Compound, Space group, Method, Result
LuScO3, P63cm, r2SCAN meta-GGA, Fröhlich coupling constant α for holes 5.09; binding energy E_pol of a hole polaron 399 meV; average longitudinal optical (LO) phonon energy 73 meV
CaLaAlTiO6, Pc, r2SCAN meta-GGA, calculated band gap 3.6 eV